At the DFT (PBEsol) level, monoclinic Sb2As5P5 (Pm, #6) (1/1 SL) shows a heat of formation of 0.06 eV per atom.

At the r2SCAN+U level, orthorhombic Y3MnO7 (C222_1, #20) shows a heat of formation of -3.18 eV per atom.

According to DFT (PBEsol), trigonal MgBe2N2 (P-3m1, #164) has a heat of formation of -1.14 eV per atom.

According to DFT (r2SCAN), Mn2GeS4 (Pnma) has a heat of formation of -0.81 eV per atom.

At the MACE-MPA-0 (machine-learned potential) level, ZrGaAl2 (P4/mmm) shows a heat of formation of -0.48 eV per atom.

According to DFT (PBEsol), orthorhombic La3Ni3Zn (Cmcm, #63) has a heat of formation of -0.32 eV per atom.

According to r2SCAN+rVV10, Fr2LiEuI6 (Fm-3m) has a heat of formation of -1.55 eV per atom.

At the DFT (r2SCAN) level, orthorhombic Ru2CuAl3 (Cmmm, #65) shows a heat of formation of -0.68 eV per atom.

According to DFT (r2SCAN), tetragonal MnZnAl2 (I-4m2, #119) has a heat of formation of -0.22 eV per atom.

At the DFT (LDA) level, trigonal TiReSe4 (P-3m1, #164) (remark: doubtful: it includes the strain energy of another functional's geometry) shows a heat of formation of -0.56 eV per atom.

According to r2SCAN+D3(BJ), trigonal TaMoS3Se (P3m1, #156) has a heat of formation of -1.05 eV per atom.

At the PBEsol+D3 level, orthorhombic SrLaAgSTe2 (Cmcm, #63) (remark: doubtful: it includes the strain energy of another functional's geometry) shows a heat of formation of -1.42 eV per atom.

At the DFT (r2SCAN) level, tetragonal RuPt3 (P4/nmm, #129) shows a heat of formation of -0.02 eV per atom.

At the OFR2 level, tetragonal Ca5PdAg4 (P4/mmm, #123) (remark: doubtful: it includes the strain energy of another functional's geometry) shows a heat of formation of -0.32 eV per atom.

According to r2SCAN+D3(BJ), triclinic C16H4Cl4As4 (P-1, #2) has a heat of formation of 0.21 eV per atom.

At the r2SCAN+U level, monoclinic PbNi2F9 (C2, #5) shows a heat of formation of -2.02 eV per atom.

According to r2SCAN+U, monoclinic MnNb3O8 (Cm, #8) has a heat of formation of -2.81 eV per atom.

According to DFT (PBEsol), orthorhombic Ti6Mn3TlSn2 (Cmmm, #65) has a heat of formation of -0.23 eV per atom.

At the LAK level, monoclinic Sr4BiSbBr2 (P2_1/m, #11) (remark: doubtful: it includes the strain energy of another functional's geometry) shows a heat of formation of -1.59 eV per atom.

According to DFT (PBEsol), monoclinic Fe2Co2Ni5 (C2/m, #12) has a heat of formation of -0.03 eV per atom.

According to PET-OMat-S (machine-learned potential), tetragonal LaGa6Al (P4/mmm, #123) has a heat of formation of -0.30 eV per atom.

According to r2SCANh, rhombohedral CaSn2Ru(SO4)6 (R3, #146) has a heat of formation of -1.56 eV per atom.

According to MACE-MPA-0 (machine-learned potential), monoclinic Ni2CuTe2S4 (Cm, #8) (remark: doubtful: it includes the strain energy of another functional's geometry) has a heat of formation of -0.11 eV per atom.

At the DFT (r2SCAN) level, cubic ZrTiFe4 (F-43m, #216) shows a heat of formation of -0.21 eV per atom.